DFT results

[DFT (PBEsol)] GeSnSi2O8 (P3) (remark: doubtful: it includes the strain energy of another functional's geometry): ΔH_mix relative to GeSi3O8 (P3) and GeSn3O8 (P3) = 1.108 meV/atom